Simulation summary

Formula; Space group; Method; Slack-model lattice thermal conductivity κL at 300 K [W m⁻¹ K⁻¹]
KAu₃S₂; P3̄m1, no. 164; Slack's formula on r²SCAN+rVV10's elastic constants; 0.3